Computed values

[r²SCAN] WMoRuIr (Pmmm): hull distance = 73 meV atom⁻¹, crystal binding energy relative to isolated atoms = 6.89 eV/atom, density of states at the Fermi level = 0.74 per eV per atom, bare electronic specific heat coefficient γ = 7.00 mJ/(mol K²), mass density = 16.15 g cm⁻³, formation energy E_f calculated with spin–orbit coupling (SOC) = -0.130 eV/atom